Crystal; Space group; Method; Remark; K_0 [GPa]
Ta2MoRh; P4/mmm; PET-OMat-S (machine-learned potential); -; 224
copper(II) orthophosphate; R3; DFT (r2SCAN); -; 64
YbMgAu; Pnma; DFT (r2SCAN); -; 62
Er2Ir3Si; R-3m; DFT (r2SCAN); -; 195
Ga2GeS; I-42d; MACE-MPA-0 (machine-learned potential); -; 57
Sr2NiIr3Ga4; P-4m2; DFT (r2SCAN); -; 115
PdS2Br6; P-1; r²SCAN+D3(BJ); -; 14
ZnIn5Se8; F-43m; r²SCAN+rVV10; -; 61
AlTa6C3S6; C2/m; DFT (r2SCAN); -; 132
MnPd4Cu4; I4/mmm; DFT (r2SCAN); -; 164
Nb5MnIr4; P4/mmm; PET-OMat-S (machine-learned potential); doubtful: the cell is unstable against strain in DFT; 237
Ba2Sr2Y2Cu6O13; Fmm2; DFT (r2SCAN); -; 114
Ti6NiS2; P-62m; DFT (r2SCAN); -; 156
CuAlSSe; Cc; DFT-PBEsol; -; 82
C28H26Mn2N4O10; P-1; r²SCAN+rVV10; -; 22
Mg2(BO3)F; Pnma; DFT (r2SCAN); -; 132
MgLaPd2Si; I-4m2; MACE-MPA-0 (machine-learned potential); -; 83
MgZrZnAl; Pmmm; DFT (r2SCAN); -; 89
Ca2RhSn8; P4/mmm; DFT (r2SCAN); -; 60
MgPd9In2; P4/mmm; DFT (r2SCAN); -; 154
Sr2RhIrGa4; Amm2; DFT (r2SCAN); -; 64
Zr2Te3; C2/m; DFT (r2SCAN); -; 52
Hf2TiSSe5; P3m1; rVV10; -; 37
Ba7PdAu4; Cm; DFT (r2SCAN); -; 23
Nb6AuBi; Cmcm; DFT (r2SCAN); -; 124
BaGeS2; Pmc21; r²SCAN+rVV10; -; 45
HfPd6Cu; P4/mmm; DFT (r2SCAN); -; 183
W2Co3Ni3; R32; DFT (r2SCAN); -; 246
K2MgGeTe4; I-42m; r²SCAN+rVV10; -; 22
Sc3Zr2In4; C2/m; DFT (r2SCAN); -; 80
U2Ni2Sn; P4/mbm; DFT (r2SCAN); -; 109
Ag3TeS; P-1; r²SCAN+rVV10; -; 37